First-principles data

sudburyite (PdSb) (space group P63/mmc); r²SCAN; crystal density: 9.19 g/cm³; E_compound − E_competing phases: -33 meV per atom; cohesive energy E_c: 3.75 eV atom⁻¹; total density of states (TDOS) at E_F: 0.41 per eV per atom [observed: density 9.41 g/cm³ (sudburyite, calculated from X-ray cell)]
CuBe2GaSe4 (space group I-42m); r²SCAN; crystal density: 5.00 g/cm³; E_compound − E_competing phases: 26 meV per atom; cohesive energy E_c: 3.79 eV atom⁻¹
amorphous Ni0.55Si0.14N0.31; r²SCAN (remark: a learned potential made the glass); volumetric mass density: 6.42 g/cm³
CoRu3 (space group P-6m2); r²SCAN; crystal density: 11.62 g/cm³; E_compound − E_competing phases: 108 meV per atom; cohesive energy E_c: 5.80 eV atom⁻¹; total density of states (TDOS) at E_F: 0.81 per eV per atom
HfPd2Mg (space group P63/mmc); r²SCAN; crystal density: 9.809 g/cm³; mean nearest-neighbor separation: 2.691 Å; length of lattice vector a: 4.361 Å; lattice constant c: 8.544 Å; average distance from the Mg site to its 6 nearest neighbors: 2.633 Å
ZnCo2MnO4 (space group I-42m); r2SCAN+U; crystal density: 5.15 g/cm³; E_compound − E_competing phases: 15 meV per atom
Gd2TaO5 (space group P42/m); r²SCAN; crystal density: 8.45 g/cm³; E_compound − E_competing phases: 97 meV per atom; cohesive energy E_c: 7.20 eV atom⁻¹
YCo5 (space group P6/mmm); r²SCAN; crystal density: 7.71 g/cm³; E_compound − E_competing phases: 24 meV per atom; cohesive energy E_c: 4.70 eV atom⁻¹ [observed: density 7.69 g/cm³ (approximate)]